Simulation summary

Compound & Space group & Case & experiment & Functional & Remark & Result \\
\hline
V$_{2}$O$_{3}$ (vanadium sesquioxide) & Iba2 & (011)-oriented surface, terminated by VO$_{2}$ over V$_{2}$O$_{2}$, from the bulk band edges & - & HSE06 & - & surface electron affinity 2.79 eV \\
TiIrRhCd & F$\bar{4}$3m & - & - & PET-OMat-S (machine-learned potential) & - & lowest optical phonon at the zone centre (negative if imaginary) 151.2 cm⁻¹ \\
Zn2Si2SbAs3 & C2 & (210) surface & - & r2SCAN+rVV10 & - & surface energy 0.88 J/m² \\
ordered Hf$_{0.5}$Ti$_{0.5}$O$_{2}$ & P2/c & - & Hf0.5Ti0.5O2 (Pbcn): density 7.21 g/cm³ & r2SCAN+U & - & density 7.64 g/cm³ \\
KNaH$_{4}$N$_{2}$ & Pm & - & - & r²SCAN & - & density 1.601 g/cm³; mean distance to the nearest neighbour 1.396 Å; lattice constant a 4.630 Å; lattice constant b 3.623 Å; lattice constant c 5.910 Å; β of the conventional cell 99.88 ° \\
MoCo & P4/mmm & +2% biaxial strain in the (001) plane & - & HSE06 & - & lowest optical phonon at the zone centre (negative if imaginary) 165.4 cm⁻¹ \\
Rb$_{3}$LaNp$_{2}$Te$_{6}$ & C2/m & - & - & r2SCAN+rVV10 & - & site moments (Np) 3.86 μB \\
In3AuSb4 & P4/mmm & - & - & MS-B86bl & - & formation energy -0.02 eV per atom \\
Al$_{4}$NPAs$_{2}$ & P$\bar{4}$2m & biaxially strained by +1% in the (001) plane & - & GFN1-xTB (tight binding) & without LO-TO splitting & highest zone-center phonon 396 cm⁻¹ \\
LaZrGe$_{3}$ & P6$_{3}$/mmc & - & - & r²SCAN & - & volume 22.3 Å³ per atom \\
V$_{2}$Zn$_{3}$ & I4/mmm & - & - & r2SCAN with spin–orbit coupling & - & orbital moments (spins along [110], V) -0.026 μB; orbital moments (spins along c, V) -0.022 μB \\
C$_{6}$HBr$_{2}$N$_{3}$O$_{6}$ & C2 & at 1.5 gigapascals & - & TASK & - & electron effective mass 6.22 electron masses \\